Computed values

ThO2 (111) [Fm-3m] covered by NiGe (101) [Pnma]
functional: r²SCAN+rVV10
shortest interatomic distance across the interface: 1.99 Å
interfacial dipole energy: 1.21 eV

SiO2 (10-10) [P3221] covered by YAg (110) [Pm-3m]
functional: r²SCAN+rVV10
shortest interatomic distance across the interface: 2.04 Å